Simulation summary

[HSE12s] orthorhombic vanadium chromium boride VCrB2 [Amm2]: theoretical bandgap = 0.00 eV
[r2SCAN] rhombohedral Mg2NBr [R3m]: theoretical bandgap = 2.44 eV
[HSE06] Ge3Sb2O9 [P63/m]: theoretical bandgap = 4.65 eV
[HISS+SOC] TiPtGe [P21/m], on the lattice of VPtGe: theoretical bandgap = 0.00 eV
[HSE06] trigonal strontium calcium sulfide Sr2CaS3 [P-3m1]: theoretical bandgap = 3.39 eV
[HSE06] triclinic potassium mercury indium fluoride KHg2InF8 [P-1]: theoretical bandgap = 3.89 eV
[HSE06] orthorhombic Ba3CO3Cl4 [Pnma]: theoretical bandgap = 6.51 eV
[HSE06] GaAlAs2 [P21/m], on the lattice of GaAlP2: theoretical bandgap = 0.68 eV
[r2SCAN] orthorhombic Ru4Sr2SiGe3 [Amm2]: theoretical bandgap = 0.00 eV
[HSE06] monoclinic double perovskite strontium gadolinium tantalate: theoretical bandgap = 5.29 eV
[HSE06] orthorhombic barium palladium aluminum oxide Ba5Pd2AlO11 [Pnma]: theoretical bandgap = 0.72 eV
[HSE06] tetragonal In2ZnO2F4 [P4_2/mnm]: theoretical bandgap = 3.12 eV